{"compound": "Sr2Ir5Ge4", "space_group": "Fmmm", "method": "r²SCAN", "optical reflectivity R at 450 nm [%]": 43, "optical reflectivity R at 550 nm [%]": 51, "optical reflectivity R at 633 nm [%]": 57, "optical reflectivity R at 650 nm [%]": 58}
{"compound": "Sc6BS5", "space_group": "No. 12", "method": "r²SCAN", "optical reflectivity R at 450 nm [%]": 28, "optical reflectivity R at 550 nm [%]": 28, "optical reflectivity R at 633 nm [%]": 33, "optical reflectivity R at 650 nm [%]": 33}
{"compound": "intermetallic CaZrIr", "space_group": "No. 129", "method": "r²SCAN", "optical reflectivity R at 450 nm [%]": 31, "optical reflectivity R at 550 nm [%]": 38, "optical reflectivity R at 633 nm [%]": 47, "optical reflectivity R at 650 nm [%]": 50}
{"compound": "intermetallic HfMnGa", "space_group": "No. 194", "method": "r²SCAN", "optical reflectivity R at 450 nm [%]": 51, "optical reflectivity R at 550 nm [%]": 51, "optical reflectivity R at 633 nm [%]": 55, "optical reflectivity R at 650 nm [%]": 56}
{"compound": "Ca2Cu9Zn3", "space_group": "C222", "method": "r²SCAN", "optical reflectivity R at 450 nm [%]": 59, "optical reflectivity R at 550 nm [%]": 70, "optical reflectivity R at 633 nm [%]": 79, "optical reflectivity R at 650 nm [%]": 80}
{"compound": "CeU2O6", "space_group": "Immm", "method": "r2SCAN+U", "optical reflectivity R at 450 nm [%]": 16, "optical reflectivity R at 550 nm [%]": 14, "optical reflectivity R at 633 nm [%]": 14, "optical reflectivity R at 650 nm [%]": 14}
{"compound": "intermetallic Ca5Au2Ga", "space_group": "No. 140", "method": "r²SCAN", "optical reflectivity R at 450 nm [%]": 66, "optical reflectivity R at 550 nm [%]": 63, "optical reflectivity R at 633 nm [%]": 65, "optical reflectivity R at 650 nm [%]": 65}
{"compound": "cubic Laves phase CeAl2", "method": "r²SCAN", "optical reflectivity R at 450 nm [%]": 56, "optical reflectivity R at 550 nm [%]": 58, "optical reflectivity R at 633 nm [%]": 53, "optical reflectivity R at 650 nm [%]": 54}